Computed values

When Fe7Ir (P4/mmm) is calculated with r2SCAN, the net magnetic moment is 2.48 μB/atom.
When GaN (P6cc) is calculated with r2SCAN, the net magnetic moment is 0.00 μB/atom.
When SrGe3 (I4/mmm) is calculated with r2SCAN, the net magnetic moment is 0.00 μB/atom.
We ran r2SCAN on ScMgTl (P63/mmc) and found that its net magnetic moment is 0.00 μB/atom.
We ran r²SCAN+rVV10 on Ba16HfSn7S32 (P1) and found that its net magnetic moment is 0.00 μB/atom.
We ran r2SCAN on La8Ge5Te (I-4) and found that its net magnetic moment is 0.11 μB/atom.
When MnCoIrSi (F-43m) is calculated with r2SCAN, the net magnetic moment is 1.25 μB/atom.
When MgCo6GaC2 (Fm-3m) ((111)-layered antiferromagnetic order) is calculated with r2SCAN, the net magnetic moment is 0.02 μB/atom.
When Sr2YIrO6 (P21/c) is calculated with r2SCAN, the net magnetic moment is 0.20 μB/atom.
When C32H28Co3N6O10 (P-1) is calculated with r²SCAN+rVV10, the net magnetic moment is 0.04 μB/atom.
We ran r²SCAN+U on Ca4ZnCoSi4O14 (P-4) and found that its net magnetic moment is 0.12 μB/atom.
We ran r2SCAN on Nb2O3 (C2/c) and found that its net magnetic moment is 0.00 μB/atom.
We ran r2SCAN on NbGe5 (P4/mmm) and found that its net magnetic moment is 0.00 μB/atom.
We ran LDA on the (10-10) surface of Ta2RuFe3 (P63/mmc) (12.4 Å thick film) and found that its net magnetic moment is 0.57 μB/atom.
We ran r²SCAN+rVV10 on UP2O6F2 (P-3m1) and found that its net magnetic moment is 0.00 μB/atom.
We ran r2SCAN on LaScAl (P4/nmm) and found that its net magnetic moment is 0.30 μB/atom.
We ran r2SCAN on La5Mg4Ga (P4/mmm) and found that its net magnetic moment is 0.04 μB/atom.
When CoBe3 (Pm-3m) is calculated with PBEsol, the net magnetic moment is 0.00 μB/atom.
We ran r²SCAN+rVV10 on Ba4S3 (R-3m) and found that its net magnetic moment is 0.05 μB/atom.
When YAu4P2F (Pmmn) is calculated with r²SCAN+rVV10, the net magnetic moment is 0.00 μB/atom.
We ran r2SCAN on HfTi (Cmcm) and found that its net magnetic moment is 0.09 μB/atom.
When MnPS3 (C2/m) is calculated with revTPSS (remark: it relaxed far from the starting structure; in its own antiferromagnetic order), the net magnetic moment is 0.00 μB/atom.
When PbCdNiF6 (P-31c) is calculated with r²SCAN+U, the net magnetic moment is 0.00 μB/atom.
We ran r2SCAN on La3AlGe2 (Pnma) and found that its net magnetic moment is 0.00 μB/atom.